Crystal  Space group  Method  Calculated bandgap [eV]
ScSe  P-6m2  vdW-DF-cx  0.00
Ag₂HfSe₃  C2/m  HSE06  1.67
TlTcH₂Cl₈  C2/m  HSE06  0.67
Na3Ag3CdCl8  R-3m  HSE06  4.15